Calculated properties

We ran PBEsol on tetragonal Au$_{4}$In (#87) and found that its cell volume V is 177.1 Å³ and its number of formula units Z is 2.

We ran PBEsol on tetragonal TiVMnFe (#99) and found that its unit cell volume is 47.59 Å³ and its number of formula units Z is 1.

We ran HSE06 on orthorhombic Zr$_{2}$N (#58) and found that its volume of the unit cell is 95.56 Å³ and its number of formula units Z is 2.

We ran r2SCAN on tetragonal SrCuPtSn$_{2}$ (#119) and found that its volume of the unit cell is 232.9 Å³, its number of formula units Z is 2 and its volume per atom is 23.29 Å³.

We ran r2SCAN on tetragonal YCuTl$_{5}$ (#123) and found that its unit cell volume (7 atoms) is 176.7 Å³.

We ran r2SCAN on orthorhombic SrScAgTe$_{3}$ (#63) and found that its unit cell volume is 707.6 Å³, its number of atoms in the cell is 24 and its volume per atom is 29.48 Å³.

When half-Heusler TiPtGe (F-43m) is calculated with PBEsol, the unit-cell volume (Z = 4) is 207.4 Å³ and the volume per atom is 17.29 Å³.

We ran PBEsol on monoclinic Co$_{6}$Ni$_{2}$SiGe$_{3}$ (#6) and found that its cell volume is 131.8 Å³ and its number of atoms in the cell is 12.

We ran r2SCAN on monoclinic YScGa$_{6}$N$_{8}$ (#12) and found that its cell volume V (Z = 2) is 336.3 Å³.

We ran HSE06+D3(BJ) on tetragonal Ti$_{2}$GeAsTe$_{2}$ (#115) and found that its unit cell volume is 115.7 Å³, its number of formula units Z is 1 and its volume per atom is 19.28 Å³.

We ran PET-OMAD-S (machine-learned potential) on rhombohedral Pb$_{2}$Sn$_{2}$S$_{3}$Se (#166) and found that its unit cell volume (hexagonal axes) is 608.5 Å³ and its number of formula units Z is 3.

When orthorhombic lanthanum(III) selenide (#70) is calculated with PET-OMAD-S (machine-learned potential), the cell volume V is 2759 Å³ and the number of atoms in the cell is 80.

When trigonal Cr$_{2}$Bi$_{3}$ (#164) is calculated with r2SCAN+rVV10, the volume of the unit cell is 2125 Å³, the number of atoms in the cell is 80 and the volume per atom is 26.56 Å³.

When NiAs-type nickel(II) telluride (#194) is calculated with r2SCAN, the cell volume is 73.04 Å³ and the number of atoms in the cell is 4.

When rhombohedral Ga$_{3}$LuO$_{6}$ (#146) is calculated with SevenNet-l3i5 (machine-learned potential), the unit cell volume (hexagonal axes, 30 atoms) is 327.2 Å³.

We ran SCAN0 on tetragonal AgAlGeSe$_{4}$ (#82) and found that its volume of the conventional unit cell is 350.3 Å³ and its number of atoms in the cell is 14.

When hexagonal Sr$_{3}$Pd$_{3}$GeP$_{2}$ (#189) is calculated with r2SCAN, the cell volume (Z = 1) is 204.4 Å³.

When YAuF6 (#67) is calculated with r2SCAN, the unit cell volume (32 atoms) is 486.4 Å³.

When tetragonal Pd$_{2}$AuCu (#123) is calculated with r2SCAN, the cell volume V is 59.20 Å³ and the number of formula units Z is 1.

We ran r2SCAN+rVV10 on Er2GeCl2 (P-3m1) and found that its unit cell volume is 126.6 Å³ and its number of formula units Z is 1.

When rhombohedral NiMnS$_{2}$ (#166) is calculated with HSE06, the unit-cell volume (hexagonal axes) is 191.5 Å³ and the number of atoms in the cell is 12.

When hexagonal ScV$_{2}$Re$_{3}$C$_{4}$ (#194) is calculated with r2SCAN, the unit cell volume is 218.8 Å³, the number of atoms in the cell is 20 and the volume per atom is 10.94 Å³.

When tetragonal Sr$_{2}$Mn$_{3}$Bi$_{2}$O$_{2}$ (#139) is calculated with r2SCAN, the unit cell volume (Z = 2) is 374.8 Å³.

We ran r2SCAN+U on ZrV2O6 (Pbca) and found that its volume of the conventional unit cell is 943.9 Å³ and its number of formula units Z is 8.

When monoclinic ordered W$_{0.5}$Mo$_{0.5}$O$_{3}$ (#14) is calculated with HSE06, the unit cell volume (32 atoms) is 446.4 Å³.

When trigonal Ga$_{5}$Al$_{3}$Te$_{3}$Se$_{5}$ (#156) is calculated with r2SCAN+D3(BJ), the cell volume (16 atoms) is 429.7 Å³.

When zinc-blende InP (F-43m) is calculated with LDA, the conventional cell volume is 197.4 Å³ and the number of formula units Z is 4.

We ran optB88-vdW on tetragonal TaPt$_{3}$ (#123) and found that its volume of the conventional unit cell is 64.53 Å³ and its number of formula units Z is 1.

We ran PBEsol on trigonal TiPt$_{3}$Al$_{2}$ (#164) and found that its unit cell volume is 88.91 Å³ and its number of atoms in the cell is 6.

We ran PET-OMAD-S+D3(BJ) (machine-learned potential) on monoclinic Sn$_{4}$PtS$_{5}$Se$_{5}$ (#8) and found that its unit cell volume is 639.3 Å³ and its number of formula units Z is 2.

We ran PBEsol on trigonal Zr$_{3}$Nb$_{2}$MoN$_{6}$ (#156) and found that its unit cell volume (Z = 1) is 131.5 Å³ and its volume per atom is 10.95 Å³.

We ran WC on Ca4AuGa (P4/mmm) and found that its unit cell volume is 172.0 Å³ and its number of formula units Z is 1.